Within PET-OMat-S (machine-learned potential), Fe2Mn in #63 is found to have a conventional cell volume of 134.1 Å³ and a number of atoms in the cell of 12. K2In2SnO6 in #12 was studied in HSE06, where its volume of the conventional unit cell equals 341.2 Å³, its number of atoms in the cell equals 22 and its volume per atom equals 15.51 Å³. Sr2Au3Ag4 in #69 was studied in HSE06, where its unit-cell volume equals 798.8 Å³ and its number of atoms in the cell equals 36. Within PW91, δ′-LiAl3 is found to have a cell volume V of 65.76 Å³, a number of formula units Z of 1 and a volume per atom of 16.44 Å³. Within r2SCANh, LaAsTe in #62 is found to have a cell volume V (Z = 4) of 345.8 Å³. Within PBEsol, Fe3Co2Ni in P4/mmm is found to have a volume of the conventional unit cell (Z = 1) of 65.91 Å³. Within PBEsol, MnAu2 in #139 is found to have a unit cell volume of 97.30 Å³, a number of atoms in the cell of 6 and a volume per atom of 16.22 Å³. Within r2SCAN+rVV10, CuHg2AlS4 in #82 is found to have a volume of the conventional unit cell of 344.3 Å³ and a number of atoms in the cell of 16.